Simulation summary

Task: estimate the an optimally tuned hybrid (PBE-based) result for Zn5Se4S [R3m, #160].
Answer: tuned share of exact exchange at short range 36.5 % and spread of the Wannier function that it's tuned on 3.11 Å²

Task: estimate the an optimally tuned hybrid (PBE-based) result for PbHfS3 [Pnma, #62].
Answer: tuned share of exact exchange at short range 25.0 % and spread of the Wannier function that it's tuned on 3.94 Å²

Q: What does an optimally tuned hybrid (PBE-based) give for Ga2AlTe3 [C2/m, #12]?
A: The tuned share of exact exchange at short range is 29.2 % and the spread of the Wannier function that it's tuned on is 3.44 Å².

Task: estimate the an optimally tuned hybrid (PBE-based) result for Hf7ZrO16 [I-4m2, #119].
Answer: tuned share of exact exchange at short range 27.0 % and spread of the Wannier function that it's tuned on 1.13 Å²

Task: estimate the an optimally tuned hybrid (PBE-based) result for MgZn2(AsO4)2 [P2_1/c, #14].
Answer: tuned share of exact exchange at short range 31.2 % and spread of the Wannier function that it's tuned on 0.91 Å²

Q: What does an optimally tuned hybrid (PBE-based) give for delafossite silver gallate [R-3m, #166]?
A: The tuned share of exact exchange at short range is 32.2 % and the spread of the Wannier function that it's tuned on is 1.01 Å².